Computed values

- Y2Fe17C3 (R-3m): DFT (r2SCAN) volume of the conventional unit cell (hexagonal axes) 823.7 Å³, number of atoms in the cell 66
- tetragonal Sn3GaOs8W4 (I4/mmm, no. 139): PET-OMAD-S (machine-learned potential) conventional cell volume 491.6 Å³, number of formula units Z 2
- monoclinic VZnSrN3 (Cc, no. 9): BEEF-vdW unit cell volume 345.6 Å³, number of atoms in the cell 24, volume per atom 14.40 Å³
- monoclinic SnTi3O8 (P2, no. 3): r2SCAN+U+rVV10 unit-cell volume (12 atoms) 127.2 Å³
- orthorhombic Ta2Ba2O7 (Imma, no. 74): DFT (r2SCAN) volume of the conventional unit cell (44 atoms) 652.1 Å³
- Na2CuO2 (Immm): SevenNet-l3i5 (machine-learned potential) unit-cell volume (Z = 2) 134.1 Å³
- tetragonal Ga2BeO4 (I-4, no. 82): DFT (r2SCAN) unit cell volume (Z = 2) 150.4 Å³
- MgAgLa4HgSn (Pmmm): PET-OMAD-S (machine-learned potential) (remark: doubtful: it relaxed to a cell whose proportions differ from the given one's by over 8%) unit cell volume 226.2 Å³, number of atoms in the cell 8
- zincblende SnGe: PET-OMAD-S (machine-learned potential) unit cell volume 228.1 Å³, number of atoms in the cell 8
- tetragonal Cu15MgLa16Sb32 (I-42m, no. 121): r2SCAN+rVV10 unit cell volume (128 atoms) 3190 Å³
- monoclinic InKP2S7 (C2, no. 5): DFT (PBEsol) unit cell volume (22 atoms) 545.9 Å³
- tetragonal Nb3Ta2 (I4/mmm, no. 139): DFT (PBEsol) volume of the unit cell 175.9 Å³, number of formula units Z 2